Computed values

crystal  symmetry  method  remark  result
Rb2CuSb  Cmcm  HSE06 hybrid DFT  -  net magnetic moment per formula unit 0.00 μB
ZrCoBi  F-43m  r²SCAN+rVV10  -  total spin moment 0.00 μB/formula unit
cubic InNiSb  F-43m, #216  r2SCAN meta-GGA  -  magnetic moment per formula unit 0.00 μB
monoclinic F11NaVZr2  C2/m, #12  r²SCAN+U  -  net magnetic moment per formula unit 0.00 μB
orthorhombic Bi2O5V  Cmc21, #36  HSE06 hybrid DFT  -  total spin moment 1.00 μB per formula unit
CsGaS2-mC16  C2/c  r²SCAN+rVV10  -  magnetic moment per formula unit 0.00 μB
monoclinic CCo2FeZn  C2/m, #12  r2SCAN meta-GGA  the magnetic order is undecided  total spin moment 0.00 μB per formula unit
AcGaGe  Imma  DFT (PBEsol)  -  total magnetic moment 0.00 μB per formula unit
rhombohedral C3GaHf2Sc2  R-3m, #166  r2SCAN meta-GGA  -  magnetic moment 0.00 μB/formula unit
C7H7Cl2CuN7  P-1  rVV10  -  magnetic moment 1.00 μB/formula unit
tetragonal Cu2La2O6Sr  I4/mmm, #139  r2SCAN meta-GGA  -  total spin moment 0.00 μB per formula unit
cubic Ba16O48OsW7Zn8  Fm-3m, #225  r2SCAN meta-GGA  the magnetic order is undecided  total spin moment 2.00 μB/formula unit
trigonal SSe5Ti2V  P3m1, #156  rev-vdW-DF2  another spin order may be lower  total magnetic moment 1.02 μB per formula unit
trigonal Br2CTi2  P-3m1, #164  r²SCAN+D4  -  net moment per formula unit 0.00 μB
CaLa2CoO6  P-1  r²SCAN+U  -  magnetic moment per formula unit 1.0 μB
MoF5  C2/m  revPBE+D3  D3 may have made this false  net moment 0.00 μB/formula unit
orthorhombic AsLiSr  Pnma, #62  vdW-DF-cx  -  net magnetic moment 0.00 μB/formula unit
tetragonal LaNaO2  I41/amd, #141  DFT (PBEsol)  -  magnetic moment 0.00 μB/formula unit
monoclinic NpRb3Se6Y2  C2/m, #12  r²SCAN+rVV10  -  net magnetic moment 0.00 μB/formula unit
tetragonal AgSeTl  P4/nmm, #129  r²SCAN+rVV10  -  magnetic moment 0.00 μB per formula unit
Fe2Co4Zn2C  I4/mmm  r2SCAN meta-GGA  -  net magnetic moment per formula unit 10.10 μB
anti-Th3P4-type La4Sb3  -  r²SCANh  -  total spin moment 0.00 μB per formula unit
monoclinic LaO2Zr  P2/c, #13  r2SCAN meta-GGA  -  total magnetic moment 0.06 μB per formula unit
cubic MoNi3  Pm-3m, #221  SCAN+rVV10  another spin order may be lower  total magnetic moment 2.03 μB/formula unit
orthorhombic CuGd2Ir2  Immm, #71  r2SCAN meta-GGA  -  magnetic moment 14.38 μB per formula unit
tetragonal Co2Ge2Pr  I4/mmm, #139  DFT (PBE)  4f moments left out  net magnetic moment 0.00 μB/formula unit
Li2Be(CO3)2  R3  r2SCAN meta-GGA  -  total spin moment per formula unit 0.00 μB
CaVGe3  P63/mmc  r2SCAN meta-GGA  -  magnetic moment 0.00 μB per formula unit
orthorhombic AsKMo2O12V2  P212121, #19  r²SCAN+rVV10  -  magnetic moment 0.00 μB per formula unit
SrTiO2  P4mm  r²SCAN+U  -  net moment per formula unit 0.00 μB
monoclinic Eu2O6WYb  C2/m, #12  r²SCAN+U  -  total spin moment per formula unit 14.0 μB
tetragonal Hf3MgN4  I4/mmm, #139  r2SCAN meta-GGA  -  magnetic moment 0.00 μB/formula unit